First-principles data

Formula & Space group & Method & Result \\
\hline
Zn2HgSbI3 & Pm & DFT (r2SCAN) & volume of the unit cell 266.8 Å³; number of atoms in the cell 7 \\
Ba3Sc4O9 & P63/m & hybrid DFT (HSE06) & unit cell volume (Z = 4) 930.6 Å³ \\
quaternary Heusler MnCoNiSn & F-43m & DFT (r2SCAN) & volume of the unit cell (16 atoms) 220.0 Å³; volume per atom 13.75 Å³ \\
LiV2Bi3O8 & Cm & PBE+U & cell volume 428.4 Å³; number of atoms in the cell 28 \\
InAl3N3P & Pm & DFT (r2SCAN) & volume of the unit cell (8 atoms) 109.7 Å³ \\
IrPd2In4 & I4/mmm & DFT (r2SCAN) & unit cell volume 268.4 Å³; number of formula units Z 2 \\
Ba3PtPd8 & R-3m & DFT-PBEsol & cell volume V (hexagonal axes, 36 atoms) 706.3 Å³; volume per atom 19.62 Å³ \\
Sc5HfN5 & C2/m & DFT (r2SCAN) & volume of the conventional unit cell 275.4 Å³; number of atoms in the cell 22 \\
NbO2 & C2/m & CHGNet 0.3.0 (machine-learned potential) & cell volume V (Z = 8) 335.5 Å³ \\
CsCl-type ZnPd & - & DFT-PBE & volume of the conventional unit cell (Z = 1) 28.95 Å³ \\
Y2Mn2GeSi & P4mm & DFT (r2SCAN) & cell volume V 118.0 Å³; number of atoms in the cell 6 \\
SrMgSb2 & Pnma & r2SCAN+rVV10 & cell volume (16 atoms) 477.1 Å³ \\
Te4AsP3Se2 & Cm & r2SCAN+D3(BJ) & cell volume V (20 atoms) 508.1 Å³ \\
BaSrScGaSnO3 & P4/nmm & DFT (r2SCAN) & unit cell volume 308.0 Å³; number of atoms in the cell 16; volume per atom 19.25 Å³ \\
AgZnBSe3 & C222_1 & r2SCAN+rVV10 & unit-cell volume 481.0 Å³; number of atoms in the cell 24 \\
Ti7W5 & Cmmm & PET-MAD-S 1.6 (machine-learned potential) & cell volume V (24 atoms) 396.8 Å³ \\
zinc blende GaAs & F-43m & rVV10 & volume of the unit cell (Z = 4) 193.4 Å³; volume per atom 24.18 Å³ \\
In2Al2NAs3 & Amm2 & hybrid DFT (HSE06) & unit cell volume 347.3 Å³; number of atoms in the cell 16 \\
InAl4P4As & Imm2 & hybrid DFT (HSE06) & unit cell volume (20 atoms) 438.5 Å³; volume per atom 21.93 Å³ \\
CaB3O3(OH)5·4H2O & P21/c & r2SCAN+D4 & conventional cell volume (116 atoms) 947.7 Å³ \\
LiBeN & P63/mmc & DFT-PBEsol & unit-cell volume (6 atoms) 46.05 Å³ \\
Ga4Al4N7As & Pm & DFT-PBE & volume of the conventional unit cell (Z = 1) 199.5 Å³ \\
Fe8CuGa & P4/mmm & DFT (r2SCAN) & unit cell volume (Z = 2) 239.2 Å³ \\
InRhO3 & Pnma & MACE-MPA-0+D3(BJ) (machine-learned potential) & conventional cell volume 226.7 Å³; number of formula units Z 4 \\
Pd2RhSe2 & Ibam & DFT (r2SCAN) & unit-cell volume (Z = 4) 341.2 Å³ \\
SrCaTe2 & P4/mmm & DFT (r2SCAN) & cell volume V (4 atoms) 141.3 Å³ \\
SrHfPb2O6 & F-43m & DFT-PBEsol & unit-cell volume 578.1 Å³; number of formula units Z 4 \\
TlBa2TaNb2O10 & Pmma & DFT (r2SCAN) & unit cell volume (Z = 2) 494.1 Å³ \\
Hf3NbN4 & Pmm2 & SevenNet-0 (machine-learned potential) & unit cell volume 94.40 Å³; number of atoms in the cell 8; volume per atom 11.80 Å³ \\
La3CuCl3 & Pm-3m & DFT (r2SCAN) & conventional cell volume 206.6 Å³; number of atoms in the cell 7; volume per atom 29.52 Å³ \\
W2RuCo2Si4 & P3m1 & PET-OMat-S (machine-learned potential) & unit cell volume 132.6 Å³; number of formula units Z 1; volume per atom 14.73 Å³ \\
La2InGe & P4/mmm & r2SCAN+D3(BJ) & unit cell volume 111.1 Å³; number of formula units Z 1 \\